Computed values

crystal & space group & system & method & remark & bulk modulus [GPa] \\
\hline
In4La3Sr & P4/mmm, No. 123 & - & DFT (r2SCAN) & - & 46 \\
CdCs6Ge6Tl6 & R-3, No. 148 & - & DFT (PBEsol) & - & 8 \\
Ba2PtZn3 & Fmmm, No. 69 & - & DFT (r2SCAN) & - & 40 \\
YIr2Ge2 & P4/nmm & - & DFT (r2SCAN) & - & 176 \\
YRhO3 & Pnma & - & DFT (r2SCAN) & - & 206 \\
SrAu6Ge & R-3m & - & DFT (r2SCAN) & - & 92 \\
MgZrPt & P-62m & - & DFT (PBEsol) & - & 130 \\
Ag2GeS2Te & Imm2, No. 44 & - & r²SCAN+rVV10 & - & 56 \\
As7Ga8Sb & P-42m, No. 111 & - & r²SCAN+rVV10 & - & 72 \\
GaAlSiO4 & Pna21 & - & DFT (r2SCAN) & - & 36 \\
C9H10ClNO2 & P-1, No. 2 & - & r²SCAN+rVV10 & - & 15 \\
Ca3Ga2Zn3 & Cmcm, No. 63 & - & DFT (r2SCAN) & - & 48 \\
Cs2F6FeNa & Fm-3m, No. 225 & - & r²SCAN+U & - & 42 \\
InAg2Sn4 & C2/m & on the lattice of PdAg2Sn4 & DFT (r2SCAN) & - & 100 \\
Co8O32S7W & Cmm2, No. 35 & - & r²SCAN+U & - & 77 \\
cyanospinel potassium tetracyanozincate & - & - & optB86b-vdW & - & 19 \\
Nb2MoO6(SO4)2 & R-3 & - & r²SCAN+rVV10 & - & 45 \\
Cu5O10V2 & P21/c, No. 14 & - & DFT (r2SCAN) & - & 59 \\
La7PdPt4 & Cm, No. 8 & - & DFT (r2SCAN) & - & 56 \\
Li4Co3Sn3Nb2O16 & Cm & - & r²SCAN+U & - & 130 \\
Fe5PdPt4 & Pmmm, No. 47 & - & EAM (force field) & - & 202 \\
Na2Sn(OH)6 & R-3 & - & DFT (r2SCAN) & - & 32 \\
LaSTeY & R3m, No. 160 & - & r²SCAN+rVV10 & - & 76 \\
GaSe2 & P1, No. 1 & - & DFT (PBEsol) & doubtful: this method may have relaxed the cell to another structure than the given one & 27 \\